r²SCAN+rVV10 run on ZnBe2MoN4 (I-4) finished: volume of the unit cell (Z = 2) = 155.7 Å³
PBEsol run on HfTaC2 (P-4m2) finished: volume of the unit cell = 58.37 Å³, number of atoms in the cell = 4, volume per atom = 14.59 Å³
PBE+D3(BJ) run on hexagonal indium nitride finished: cell volume (Z = 2) = 63.02 Å³
r2SCAN run on MgAl3C3 (P63/mmc) finished: volume of the conventional unit cell = 160.6 Å³, number of atoms in the cell = 14, volume per atom = 11.47 Å³
r2SCAN run on strontium hydride chloride (SrHCl) (P4/nmm) finished: volume of the unit cell (6 atoms) = 117.5 Å³, volume per atom = 19.58 Å³
MEAM (force field) run on Ti (Fm-3m) finished: unit cell volume (4 atoms) = 70.60 Å³, volume per atom = 17.65 Å³
PBEsol run on Cs3InF6 (I4/mmm) finished: volume of the unit cell = 466.7 Å³, number of formula units Z = 2
PBEsol run on CrIr4Ru (Amm2) finished: unit cell volume = 161.7 Å³, number of formula units Z = 2
r2SCAN run on NaIn3 (Pm-3m) finished: conventional cell volume = 100.2 Å³, number of formula units Z = 1, volume per atom = 25.05 Å³
revPBE0 run on CdB2SiO6 (R-3) finished: unit cell volume (hexagonal axes, Z = 3) = 278.7 Å³
rVV10 run on Re2S3Te (Pm) finished: unit cell volume (6 atoms) = 123.2 Å³
SCAN+rVV10 run on Ga4PAsSb2 (P-4m2) finished: conventional cell volume (8 atoms) = 198.2 Å³